DFT results

monoclinic Cu2 K2 S4 Th1 (C2/m, no. 12), p-type transport | HSE06 + SOC | thermopower at room temperature for a doping level of 1e+18 cm⁻³ 595 μV/K | thermopower at room temperature for a doping level of 1e+19 cm⁻³ 397 μV/K | thermopower at room temperature for a doping level of 1e+20 cm⁻³ 202 μV/K | thermopower at room temperature for a doping level of 1e+21 cm⁻³ 41 μV/K
orthorhombic Cd1 Cu2 Se2 Si1 Te2 (Fmm2, no. 42), p-type transport | r2SCAN + SOC (remark: The undoped crystal's own electrons and holes change the coefficient by 10 μV/K or more up to 10¹⁸ per cm³ at 600 K and up to 10¹⁹ at 900 K, and the second set's often at heavier doping and lower temperature too. Those values, of which some even have their sign reversed, hang on the gap, and on giving electrons and holes the same relaxation time. r2SCAN usually makes a gap too narrow. HSE06 gives these bands a gap of 1.08 eV) | thermopower at room temperature for a doping level of 1e+18 cm⁻³ 426 μV/K | thermopower at room temperature for a doping level of 1e+19 cm⁻³ 243 μV/K | thermopower at room temperature for a doping level of 1e+20 cm⁻³ 118 μV/K | thermopower at room temperature for a doping level of 1e+21 cm⁻³ 71 μV/K
cubic Ge1 In7 Ir1 O8 (F-43m, no. 216), free carriers (electrons) | HSE06 + SOC | thermopower at room temperature for a doping level of 1e+18 cm⁻³ -261 μV/K | thermopower at room temperature for a doping level of 1e+19 cm⁻³ -99 μV/K | thermopower at room temperature for a doping level of 1e+20 cm⁻³ -27 μV/K
orthorhombic Ca3 O1 Si1 (Imma, no. 74), p-type transport | r2SCAN + SOC (remark: The undoped crystal's own electrons and holes change the coefficient by 10 μV/K or more up to 10¹⁸ per cm³ at 600 K and up to 10¹⁹ at 900 K, and the second set's often at heavier doping and lower temperature too. Those values hang on the gap, and on giving electrons and holes the same relaxation time. r2SCAN usually makes a gap too narrow. HSE06 gives these bands a gap of 0.58 eV) | thermopower at room temperature for a doping level of 1e+18 cm⁻³ 382 μV/K | thermopower at room temperature for a doping level of 1e+19 cm⁻³ 203 μV/K | thermopower at room temperature for a doping level of 1e+20 cm⁻³ 70 μV/K | thermopower at room temperature for a doping level of 1e+21 cm⁻³ 24 μV/K
SmTiO3Cl (C2/m), holes | hybrid DFT (HSE06) | thermopower at room temperature for a doping level of 1e+18 cm⁻³ 754 μV/K | thermopower at room temperature for a doping level of 1e+19 cm⁻³ 556 μV/K | thermopower at room temperature for a doping level of 1e+20 cm⁻³ 359 μV/K | thermopower at room temperature for a doping level of 1e+21 cm⁻³ 170 μV/K
BiMgTeO6 (P-31c), electrons | r2SCAN + SOC (remark: The undoped crystal's own electrons and holes change the coefficient by 10 μV/K or more up to 10²¹ per cm³ at 300 K, up to 10²¹ at 600 K and up to 10²¹ at 900 K, and the second set's often at heavier doping and lower temperature too. Those values, of which some even have their sign reversed, hang on the overlap, and on giving electrons and holes the same relaxation time. r2SCAN can close a real gap. HSE06 gives these bands no gap) | thermopower at room temperature for a doping level of 1e+18 cm⁻³ 3 μV/K | thermopower at room temperature for a doping level of 1e+19 cm⁻³ 3 μV/K | thermopower at room temperature for a doping level of 1e+20 cm⁻³ 0 μV/K | thermopower at room temperature for a doping level of 1e+21 cm⁻³ -23 μV/K
rhombohedral Bi2 S2 Te1 (R3m, no. 160), p-type transport | r2SCAN + SOC (remark: The undoped crystal's own electrons and holes change the coefficient by 10 μV/K or more up to 10¹⁸ per cm³ at 300 K, up to 10¹⁹ at 600 K and up to 10²⁰ at 900 K, and the second set's often at heavier doping and lower temperature too. Those values, of which some even have their sign reversed, hang on the gap, and on giving electrons and holes the same relaxation time. r2SCAN usually makes a gap too narrow. HSE06 gives these bands a gap of 0.31 eV) | thermopower at room temperature for a doping level of 1e+18 cm⁻³ 399 μV/K | thermopower at room temperature for a doping level of 1e+19 cm⁻³ 261 μV/K | thermopower at room temperature for a doping level of 1e+20 cm⁻³ 154 μV/K | thermopower at room temperature for a doping level of 1e+21 cm⁻³ 58 μV/K
zircon-type ScVO4, free carriers (electrons) | HSE06 + SOC | thermopower at room temperature for a doping level of 1e+18 cm⁻³ -504 μV/K | thermopower at room temperature for a doping level of 1e+19 cm⁻³ -308 μV/K | thermopower at room temperature for a doping level of 1e+20 cm⁻³ -132 μV/K | thermopower at room temperature for a doping level of 1e+21 cm⁻³ -35 μV/K
trigonal F6 K2 Pd1 (P-3m1, no. 164), p-type transport | r2SCAN + SOC (remark: The holes are so heavy that they may hop rather than move in bands, which the calculation assumes) | thermopower at room temperature for a doping level of 1e+18 cm⁻³ 803 μV/K | thermopower at room temperature for a doping level of 1e+19 cm⁻³ 604 μV/K | thermopower at room temperature for a doping level of 1e+20 cm⁻³ 406 μV/K | thermopower at room temperature for a doping level of 1e+21 cm⁻³ 208 μV/K
triclinic P1 S1 Se3 Y1 (P-1, no. 2), p-type transport | HSE06 + SOC | thermopower at room temperature for a doping level of 1e+18 cm⁻³ 576 μV/K | thermopower at room temperature for a doping level of 1e+19 cm⁻³ 380 μV/K | thermopower at room temperature for a doping level of 1e+20 cm⁻³ 196 μV/K | thermopower at room temperature for a doping level of 1e+21 cm⁻³ 64 μV/K
orthorhombic Ba1 Ge1 (Cmcm, no. 63), free carriers (electrons) | r2SCAN + SOC (remark: The undoped crystal's own electrons and holes change the coefficient by 10 μV/K or more up to 10²¹ per cm³ at 300 K, up to 10²¹ at 600 K and up to 10²¹ at 900 K, and the second set's often at heavier doping and lower temperature too. Those values hang on the overlap, and on giving electrons and holes the same relaxation time. r2SCAN can close a real gap. HSE06 gives these bands no gap) | thermopower at room temperature for a doping level of 1e+18 cm⁻³ -9 μV/K | thermopower at room temperature for a doping level of 1e+19 cm⁻³ -9 μV/K | thermopower at room temperature for a doping level of 1e+20 cm⁻³ -11 μV/K | thermopower at room temperature for a doping level of 1e+21 cm⁻³ -19 μV/K
monoclinic B3 Ca4 La1 O10 (Cm, no. 8), free carriers (electrons) | HSE06 + SOC | thermopower at room temperature for a doping level of 1e+18 cm⁻³ -443 μV/K | thermopower at room temperature for a doping level of 1e+19 cm⁻³ -253 μV/K | thermopower at room temperature for a doping level of 1e+20 cm⁻³ -125 μV/K | thermopower at room temperature for a doping level of 1e+21 cm⁻³ -33 μV/K